YBiCoO6 (yttrium bismuth cobalt oxide) [Pna21]
functional: r2SCAN+U+rVV10
site magnetic moment (max.): 0.92 Bohr magnetons
Js: 0.00 T
energy by which FM order is favored over the best competing order: -4 meV per magnetic atom

SrLaCuSi3 (strontium lanthanum copper silicide) [Fmmm]
functional: r2SCAN meta-GGA
reflectivity (450 nm): 43 %
reflectivity (550 nm): 45 %
reflectivity (633 nm): 39 %
reflectivity (650 nm): 39 %

KTlO2 [R-3m], electrons
functional: HSE06+SOC
thermopower S with 1e+18 carriers/cm³ at 900 K: -495 uV/K
thermopower S with 1e+19 carriers/cm³ at 900 K: -300 uV/K
thermopower S with 1e+20 carriers/cm³ at 900 K: -127 uV/K

glassy Al40O60, interstitial H atom (H_i), mean of the individual site values
functional: HSE06 hybrid DFT
remark: this method failed its lab check; a learned potential made the glass
(+/0) thermodynamic transition level above the valence band edge: 5.50 eV
(+/0) thermodynamic transition level below the conduction band edge: -0.04 eV
(0/-) thermodynamic transition level above the valence band edge: 2.25 eV
(0/-) thermodynamic transition level below the conduction band edge: 3.21 eV
(+/-) thermodynamic transition level above the valence band edge: 3.88 eV
(+/-) thermodynamic transition level below the conduction band edge: 1.59 eV

KRhF5 (potassium rhodium fluoride) [Imma]
functional: r2SCAN meta-GGA
mean atomic volume: 16.0 Å³/atom

β-Ga2O3 [C2/m], F–F defect pair (FO–FO)
functional: HSE06 hybrid DFT
remark: at or just beyond a band edge in HSE06
(2+/0) thermodynamic transition level above the valence band edge: 4.28 eV
(2+/0) thermodynamic transition level below the conduction band edge: -0.10 eV

Pb3TiO5 (lead titanium oxide) [P21], n-type carriers
functional: r2SCAN+SOC
largest ratio of power factor to scattering time at room temperature: 12 ×10¹⁰ W/(m K² s)
largest ratio of power factor to scattering time at 600 K: 23 ×10¹⁰ W/(m K² s)
largest ratio of power factor to scattering time at 900 K: 28 ×10¹⁰ W/(m K² s)

LaCuAs2 (lanthanum copper arsenide) [I4/mmm]
functional: r2SCAN meta-GGA
Cu NQCC (absolute value): 4.88 MHz
Cu NQR frequency ν_NQR (highest line): 2.44 MHz

C18H15CrNO3 [P-1], substitutional Cl on the O site (ClO), Wyckoff 2i, x = 0.41, y = 0.1, z = 0.03, at equilibrium with the decomposition phases
functional: r2SCAN+rVV10 with HSE06 band edges
formation energy (EF = Eg/2): 3.84 eV

CaScS2F [P4/nmm], at T = 300 K
functional: r2SCAN meta-GGA
intragrain lattice thermal conductivity along a for a grain size of 100 nm: 6.6 W/m·K
b-axis lattice thermal conductivity of a single 100 nm grain: 6.6 W/m·K
κL along c in a single 100 nm grain: 2.4 W/m·K

AlB2-type ZrB2
functional: vdW-DF2
E_form: -0.83 eV per atom
observed: formation enthalpy -322.59 kJ/mol (298 K)

intermetallic Ni5Cu2Zn [I4/mmm]
functional: r2SCAN meta-GGA
normalized volume derivative of the magnetic moment, (V/M)(dM/dV): 1.59
bulk modulus: 191 GPa

intermetallic CsPtSn2 [Cmcm]
functional: r2SCAN meta-GGA
5p orbital population per Sn atom (occupied states): 2.7
occupied Sn 5p band centre relative to EF: -2.71 eV

Ba3SrU2O9 (barium strontium uranium oxide) [C2]
functional: r2SCAN+U
elastic stiffness constant C11: 148 GPa
elastic stiffness constant C12: 75.0 GPa
elastic stiffness constant C13: 77.7 GPa
elastic stiffness constant C22: 187 GPa
elastic stiffness constant C23: 74.8 GPa
elastic stiffness constant C33: 160 GPa

B2 HfOs
functional: r2SCAN+SOC
remark: The undoped crystal's own electrons and holes change the coefficient by 10 μV/K or more up to 10²¹ per cm³ at 300 K, up to 10²¹ at 600 K and up to 10²¹ at 900 K, and the second set's often at heavier doping and lower temperature too. Those values hang on the overlap, and on giving electrons and holes the same relaxation time. HSE06 gives these bands no gap
intrinsic conductivity per unit relaxation time (σ/τ) at room temperature: 270 ×10¹⁸ per Ω m s
intrinsic conductivity per unit relaxation time (σ/τ) at T = 600 K: 280 ×10¹⁸ per Ω m s
intrinsic conductivity per unit relaxation time (σ/τ) at T = 900 K: 280 ×10¹⁸ per Ω m s

NaYPt6Au2B2 [P6/mmm]
functional: r2SCAN meta-GGA
ρ_calc: 14.20 g/cm3
energy relative to competing phases: 17 meV per atom
cohesive energy: 5.50 eV per atom
DOS at EF: 0.23 per eV per atom

intermetallic TiNb2Ru4Al [R3m], R3m ordering, 25% unlike pairs
functional: SG4
computed band gap: 0.00 eV

Ca2BrCl3 [C2/m]
functional: r2SCAN meta-GGA
r2SCAN band gap before spin-orbit correction: 5.44 eV

zinc-blende ZnS [F-43m]
functional: r2SCAN meta-GGA
electron Fröhlich coupling constant: 0.531
conduction-band polaron binding energy: 23 meV
effective mass of the electron polaron: 0.22 m₀
valence-band Fröhlich constant: 1.04
binding energy of the hole polaron: 45 meV
polaron mass for holes: 0.98 m₀

Ba2GaNbO6 (barium gallium niobium oxide) [Fm-3m]
functional: PET-MAD-S 1.6 (machine-learned potential)
lowest zone-center optical phonon frequency (negative if imaginary): 135.2 cm^-1
lattice thermal conductivity at room temperature, averaged over x, y and z: 7.850 W/m·K
mean phonon thermal conductivity κph at room temperature, excluding phonon-isotope scattering: 7.899 W/m·K

YCuS2 (yttrium copper sulfide) [P212121], at T = 300 K
functional: r2SCAN meta-GGA
lattice thermal conductivity: 1.1 W/m·K
phonon thermal conductivity of the isotopically pure crystal: 1.1 W/m·K
lattice thermal conductivity including grain-boundary scattering (100 nm grains): 0.89 W/m·K
thermal diffusivity α (lattice only): 0.56 mm²/s
ρc_v: 1.92 MJ/(m³ K)
heat-capacity-weighted mean anharmonic linewidth relative to frequency (%): 6.7

LaPt2In2 [I4/mmm]
functional: r2SCAN meta-GGA
DOS at the Fermi level: 0.64 per eV per atom

Tl2MnTi2Se6 (thallium manganese titanium selenide) [C2/m]
functional: r2SCAN+rVV10
E_hull: 22 meV per atom
cohesive energy: 4.10 eV per atom
ρ_calc: 6.22 g/cm3
DFT+SOC formation energy: -0.964 eV per atom

YRh5SnP2 [P4/mmm]
functional: r2SCAN meta-GGA
reflectivity (450 nm): 51 %
reflectivity (550 nm): 66 %
reflectivity (633 nm): 67 %
reflectivity (650 nm): 67 %

Ca2CoGa4Ge2 (calcium cobalt gallium germanide) [I4/mmm]
functional: r2SCAN+DMFT at 600 K with a fixed double counting, paramagnetic
DMFT gap in the paramagnetic phase: 0.0 eV
correlation-induced mass enhancement calculated with DMFT: 1.05
DMFT-calculated electronic heat capacity coefficient per f.u.: 6.2 mJ/(mol K²)
maximum DMFT instantaneous local moment √⟨m_z²⟩: 1.34 Bohr magnetons
largest screened local moment along one axis from paramagnetic DMFT: 0.00 Bohr magnetons

intermetallic CaZr2Ru2 [I4/mmm]
functional: DFT (PBEsol)
lowest zone-center optical phonon frequency (negative if imaginary): 83.07 cm^-1

TcAl6 [Cmcm]
functional: r2SCAN meta-GGA
Re εr at 633 nm wavelength: 13
imaginary part of the relative permittivity at 633 nm: 31

Ca5Au2Sb [I4/mcm]
functional: r2SCAN meta-GGA
5d orbital population per Au atom (occupied states): 9.8
occupied Au 5d band centre relative to EF: -4.98 eV
5s orbital population per Sb atom (occupied states): 1.8
occupied Sb 5s band centre relative to EF: -9.56 eV
5p orbital population per Sb atom (occupied states): 4.9
occupied Sb 5p band centre relative to EF: -2.74 eV

SnPbO3 (tin lead oxide) [R3]
functional: DFT (PBEsol)
static dielectric constant: 11.5
observed: SnPbO3 (phase not stated): static permittivity 12 (ceramic, 293 K, at 1 MHz, high dielectric loss)

LaGdO2Br2 [P4mm]
functional: r2SCAN+rVV10
average QTAIM charge of La: 2.08 e
average QTAIM charge of Gd: 2.12 e
average QTAIM charge of O: -1.35 e
average QTAIM charge of Br: -0.75 e

BaCo4InO7 (barium cobalt indium oxide) [P1]
functional: r2SCAN+U
conduction-band effective mass 12° off the ac-plane normal: 3.7 m₀
effective mass mn* for electrons 12° away from the a axis: 9.2 m₀

K3NaNp2O6 [C2/c]
functional: r2SCAN+U
E_hull: 0.0 meV per atom
ρ_calc: 5.90 g/cm3